First-principles data

## strontium platinum nickel germanide Sr2PtNi3Ge4 (P-4m2, no. 115), neutral Ge monovacancy (V(Ge)) (site 2 of 3), 30-atom cell, from the pure elements
r²SCAN results
remark: doubtful
defect formation energy: 1.9 eV

## Sr2Bi2Ti2OF2 (I4/mmm), neutral O vacancy, O-rich
r²SCAN results
defect formation energy: 5.9 eV

## GeSiN2O (Pmm2, no. 25), neutral Si on the Ge site (Si(Ge)), 40-atom cell, from the pure elements
SCAN results
remark: doubtful: it includes the strain energy of another functional's geometry
defect formation energy: -3.0 eV

## Ni2SbTe2 (P63/mmc), neutral Sb vacancy, Sb-rich
r2SCAN+rVV10 results
defect formation energy: 2.5 eV

## ordered Sn0.75Ge0.25O2 (C222, no. 21), neutral Sn monovacancy (V(Sn)) (site 1 of 2), 36-atom cell, from the pure elements
LDA results
remark: doubtful: it includes the strain energy of another functional's geometry
defect formation energy: 12.7 eV

## indium gallium aluminum nitride In2GaAl3N6 (Pm, no. 6), neutral interstitial N (N(i)), 24-atom cell, from the pure elements
r²SCAN results
defect formation energy: 3.6 eV

## gold tin antimonide AuSnSb (P3m1, no. 156), neutral Sb monovacancy (V(Sb)), 27-atom cell, from the pure elements
r2SCAN+D3(BJ) results
remark: doubtful: it includes the strain energy of another functional's geometry
defect formation energy: 1.1 eV

## iridium zinc indium boride Ir5ZnIn2B2 (P4/mbm, no. 127), neutral Ir monovacancy (V(Ir)), site 2c at 0 0.5 0.5, Ir-rich
r²SCAN results
defect formation energy: 0.6 eV

## Y2C3 (I-43d), neutral C vacancy, C-rich
r²SCAN results
defect formation energy: 0.7 eV

## Ge9C (Cm, no. 8), neutral H interstitial (H(i)), 30-atom cell, Ge-rich
r²SCAN results
defect formation energy: -0.7 eV

## lanthanum zirconium oxide La4Zr3O12 (R-3, no. 148), neutral La on the Zr site (La(Zr)) (site 2 of 2), 38-atom cell, from the pure elements
HSE results
remark: doubtful: it includes the strain energy of another functional's geometry
defect formation energy: 4.5 eV

## τ-Co20Al3B6, neutral Co monovacancy (V(Co)), site 32f at 0.38 0.38 0.38, Co-rich
r²SCAN results
defect formation energy: 1.4 eV

## rhodium cobalt antimonide RhCo3Sb12 (R-3, no. 148), neutral Sb on the Co site (Sb(Co)), 32-atom cell, from the pure elements
r²SCAN results
remark: doubtful
defect formation energy: 3.9 eV

## tantalum iron boride TaFeB4 (P6/mmm, no. 191), neutral Ta monovacancy (V(Ta)), 24-atom cell, from the pure elements
r²SCAN results
remark: doubtful: it includes the strain energy of another functional's geometry
defect formation energy: 2.8 eV

## ThAsS (P4/nmm), neutral S vacancy, 24-atom cell, from the pure elements
PET-MAD-S 1.6 (machine-learned potential) results
defect formation energy: 5.9 eV

## magnesium ruthenium arsenide MgRu6As4 (P-6m2, no. 187), neutral Ru monovacancy (V(Ru)) (11-fold site), 33-atom cell, from the pure elements
PET-OMAD-S (machine-learned potential) results
defect formation energy: 0.7 eV

## magnesium yttrium silicide Mg2YSi2 (P4/mmm, no. 123), neutral Mg monovacancy (V(Mg)) (site 2 of 2), 30-atom cell, from the pure elements
GGA-PBEsol results
defect formation energy: 0.7 eV

## Sn3(PO4)F3 (R3, no. 146), neutral O monovacancy (V(O)), site 9b at 0.09 0.94 0.94, O-rich
r²SCAN results
defect formation energy: 4.3 eV

## FeCo3 intermetallic (R-3m, no. 166), neutral Co monovacancy (V(Co)) (next to 12 Co), 36-atom cell, Fe-rich
BEEF-vdW results
remark: doubtful: it includes the strain energy of another functional's geometry
defect formation energy: 1.7 eV

## titanium niobium aluminum carbide Ti3Nb2Al2C3 (R-3m, no. 166), neutral interstitial C (C(i)), 40-atom cell, from the pure elements
r²SCAN results
defect formation energy: 1.2 eV

## InAl7P4As4 (Pm, no. 6), neutral interstitial As (As(i)), 32-atom cell, from the pure elements
WC results
remark: doubtful: it includes the strain energy of another functional's geometry
defect formation energy: 3.1 eV

## LaAl3(BO3)4 (R32, no. 155), neutral O monovacancy (V(O)), site 18f at 0.03 0.22 0.2, O-rich
r²SCAN results
defect formation energy: 6.7 eV

## In(TeO3)F (P21/c), neutral F vacancy, F-rich
r2SCAN+rVV10 results
defect formation energy: 4.9 eV

## Be2Zn4SeTe5 (Cm, no. 8), neutral Se on the Te site (Se(Te)) (site 2 of 5), 36-atom cell, from the pure elements
mBEEF results
remark: doubtful: it includes the strain energy of another functional's geometry
defect formation energy: -0.5 eV

## manganese iron cobalt boride MnFe6CoB4 (Cmm2, no. 35), neutral B monovacancy (V(B)) (next to 2 B and 8 Fe), 36-atom cell, from the pure elements
MACE-MPA-0 (machine-learned potential) results
defect formation energy: 1.6 eV

## Nb5Te4 (I4/m), neutral Te vacancy, Te-rich
r²SCAN results
defect formation energy: 2.7 eV

## PdAu4In intermetallic (C2/m, no. 12), neutral In monovacancy (V(In)), 36-atom cell, from the pure elements
r²SCAN results
defect formation energy: 1.3 eV

## fergusonite lutetium niobate (C2/c, no. 15), neutral Nb monovacancy (V(Nb)), Nb-rich
r²SCAN results
remark: ends as O on Nb's site beside a vacancy of O
defect formation energy: 14.2 eV

## magnesium zinc oxide Mg5ZnO6 (P-3m1, no. 164), neutral O monovacancy (V(O)) (site 3 of 3), 48-atom cell, from the pure elements
SevenNet-l3i5 (machine-learned potential) results
defect formation energy: 5.2 eV

## vanadium manganese gallium carbide V3MnGa2C2 (P3m1, no. 156), neutral C monovacancy (v(C)) (next to 6 V), 32-atom cell, from the pure elements
MACE-MPA-0 (machine-learned potential) results
defect formation energy: 2.4 eV

## calcium indate (CaIn2O4) (Cmcm, no. 63), neutral O monovacancy (V(O)) (next to 2 Ca and 3 In), 28-atom cell, from the pure elements
r²SCAN results
defect formation energy: 4.8 eV

## Cs3Re3S4I4 (Fm-3m), neutral S vacancy, S-rich
r2SCAN+rVV10 results
defect formation energy: 3.0 eV